| compound | symmetry | case | functional | adsorption energy of CO at a cation site [eV] | adsorption energy of H₂O at a cation site [eV] | relative energy of adsorption ΔEad(CO) − ΔEad(H₂O) at a surface metal or metalloid ion [eV] |
|---|---|---|---|---|---|---|
| orthorhombic CaTi₂O₄(130) slab | Cmcm | on: cation | r²SCAN+U | -0.72 | -0.82 | 0.10 |